Compound  Symmetry  Functional  Result
CsNaClI  R3m  DFT-LDA  cell volume (hexagonal axes) 406.0 Å³; number of formula units Z 3
RhCuZrMg  P-42m  r2SCAN+rVV10  cell volume 259.3 Å³; number of atoms in the cell 16
AlCoLi2O4  C2/m  r2SCAN+U  cell volume (16 atoms) 127.7 Å³
Ga2Mg3Ba  C2/m  MS2  cell volume (24 atoms) 607.9 Å³; volume per atom 25.33 Å³
Pt2Cu2Zn  R-3m  r2SCAN+rVV10  cell volume (hexagonal axes, Z = 3) 201.6 Å³
B4P2NSb  P3m1  PET-OMAD-S (machine-learned potential)  cell volume (Z = 1) 93.34 Å³; volume per atom 11.67 Å³
WNa3O3F3  R3  Hartree-Fock  cell volume (hexagonal axes) 406.4 Å³; number of formula units Z 3
UGdO4  I41/amd  r²SCAN  cell volume 310.3 Å³; number of formula units Z 4
PuAsTe  P4/nmm  DFT-LDA  cell volume (6 atoms) 139.6 Å³
B2 TlBr  -  PW91  cell volume (Z = 1) 65.81 Å³
SnSi4  C2/m  MACE-MPA-0 (machine-learned potential)  cell volume 461.3 Å³; number of formula units Z 4
Bi2MnCa  P4/nmm  GGA-PBEsol  cell volume (8 atoms) 208.3 Å³